## non-crystalline As38Se62
r²SCAN+rVV10 results
remark: a learned potential made the glass; this method failed its lab check; its conductivities tend to be low
Allen-Feldman thermal conductivity at 300 K: 0.154 W/m-K
α(300 K): 0.114 mm²/s

## Ca2HfTaN4 [P2/m, No. 10], P substituting for N (next to 3 Ca, 2 Hf and 1 Ta), 1 out of 16
DFT (PBEsol) results
electronic density of states near the Fermi level (within about 0.4 eV): 0.205 states/eV per atom

## LiSc2O3 [P-3m1, No. 164]
r2SCAN meta-GGA results
modulus of elasticity in shear: 77 GPa
elastic modulus (E): 192 GPa

## Pt2Pd3 [I4/mmm, No. 139], (110) biaxial strain, ε = +1.5%
SevenNet-l3i5 (machine-learned potential) results
lowest ω_opt(Γ) (< 0 if imaginary): 54.49 cm^-1

## BaMg3Ge2 [C2/m, No. 12]
r2SCAN meta-GGA results
elastic stiffness C44: 42.3 GPa
elastic stiffness C55: 30.0 GPa
elastic stiffness C66: 31.4 GPa
elastic stiffness C15: -0.4 GPa
elastic stiffness C25: -5.4 GPa
elastic stiffness C35: -1.4 GPa

## Na3Y2ScSe6 [C2/m, No. 12], at 600 kelvin
r²SCAN+rVV10 results
phonon frequency at 50% of cumulative κ_lat (grain size 100 nm): 70 cm^-1
phonon frequency at 90% of cumulative κ_lat (grain size 100 nm): 135 cm^-1

## C6H4CuN6O2 [P21/m]
r²SCAN+rVV10 results
phonon free energy at 50 K: 172 meV per atom
phonon free energy at 100 K: 170 meV per atom
phonon free energy at 200 K: 164 meV per atom
phonon free energy at 298 K: 153 meV per atom
phonon free energy at 600 K: 99 meV per atom
phonon free energy at 1000 K: -14 meV per atom

## Ga3MoO6 [P21/m, No. 11]
r²SCAN+U results
largest atom-resolved magnetic moment: 1.69 Bohr magnetons
μ0M: 0.00 T
ferromagnetic stabilization energy relative to the lowest competing magnetic order: -101 meV per magnetic atom